Computed values

CaEu$_2$AsCl$_3$ in P4/mmm by r²SCAN+rVV10 -> heat of formation -2.32 eV/atom
Re2 S1 Se1 Te2 in P-1 by mBEEF (remark: doubtful: it includes the strain energy of another functional's geometry) -> heat of formation -0.25 eV/atom
rocksalt lead selenide by optB86b-vdW -> heat of formation -0.56 eV/atom [measured: formation enthalpy = -23.8 kcal/mol (NaCl type, 298 K)]
Zn3CdSb8 in P1 by GGA-PBEsol -> heat of formation 0.03 eV/atom
W$_2$Al$_2$S$_7$O in Imm2 by AM05 -> heat of formation -0.75 eV/atom
Tb(SO$_4$)F·H$_2$O in P2$_1$/c by r²SCAN -> heat of formation -2.25 eV/atom
MgPt$_3$B in R-3m by r²SCAN -> heat of formation -0.61 eV/atom
Mg$_6$La$_4$CdAg in Fmm2 by r²SCAN+SOC -> heat of formation -0.17 eV/atom
Mg$_2$La$_3$Ag in P4/mmm by GGA-PBEsol -> heat of formation -0.13 eV/atom
SrBi$_2$Sb in P4/mmm by r²SCAN+rVV10 -> heat of formation -0.50 eV/atom
Hf$_3$Ni$_2$PtZn$_3$ in P-62m by r²SCAN -> heat of formation -0.56 eV/atom
Sc$_4$RuAu$_2$Ga in R-3m by MACE-MPA-0 (machine-learned potential) -> heat of formation -0.68 eV/atom